DFT results

1. C4H8Br4O2Sn (space group Pbcn), tin-119 Mössbauer spectra: r2SCAN+rVV10 isomer shift against CaSnO3 or SnO2 (Sn) 1.03 mm/s, quadrupole splitting (Sn) 0.89 mm/s, field gradient Vzz (Sn) -9.84 ×10²¹ V/m², field gradient's asymmetry (Sn) 0.75
2. La8AuSn2 (space group C2/m), tin-119 Mössbauer spectra: r2SCAN isomer shift against CaSnO3 or SnO2 (Sn) 1.84 mm/s, quadrupole splitting (Sn) -0.47 mm/s, field gradient Vzz (Sn) 5.44 ×10²¹ V/m², field gradient's asymmetry (Sn) 0.46
3. Ag4Au3Sn2 (space group C2/m), 119Sn Mössbauer spectrum: r2SCAN isomer shift against CaSnO3 or SnO2 (Sn) 2.31 mm/s, quadrupole splitting (Sn) 0.61 mm/s, field gradient Vzz (Sn) -6.68 ×10²¹ V/m², field gradient's asymmetry (Sn) 0.78
4. Ni3In2Sn (space group P6/mmm), 119Sn Mössbauer spectrum: r2SCAN isomer shift against CaSnO3 or SnO2 (Sn) 1.99 mm/s, quadrupole splitting (Sn) -3.37 mm/s, field gradient Vzz (Sn) 40.7 ×10²¹ V/m², field gradient's asymmetry (Sn) 0.00
5. K10SrSn12 (space group I-43m), tin-119 Mössbauer spectra: r2SCAN isomer shift against CaSnO3 or SnO2 (Sn) 2.27 mm/s, quadrupole splitting (Sn) 0.89 mm/s, field gradient Vzz (Sn) -9.54 ×10²¹ V/m², field gradient's asymmetry (Sn) 0.90
6. Pd8AgSn2 (space group Immm), tin-119 Mössbauer spectra: r2SCAN isomer shift against CaSnO3 or SnO2 (Sn) 1.52 mm/s, quadrupole splitting (Sn) -0.18 mm/s, field gradient Vzz (Sn) 2.12 ×10²¹ V/m², field gradient's asymmetry (Sn) 0.30
7. Au2SnTe (space group P21/m), tin-119 Mössbauer spectra: r2SCAN+rVV10 isomer shift against CaSnO3 or SnO2 (Sn) 2.36 mm/s, quadrupole splitting (Sn) -1.41 mm/s, field gradient Vzz (Sn) 16.2 ×10²¹ V/m², field gradient's asymmetry (Sn) 0.57
8. TaNb2Sn (space group Ama2), tin-119 Mössbauer spectra: r2SCAN isomer shift against CaSnO3 or SnO2 (Sn) 1.34 mm/s, quadrupole splitting (Sn) 0.12 mm/s, field gradient Vzz (Sn) -1.50 ×10²¹ V/m², field gradient's asymmetry (Sn) 0.20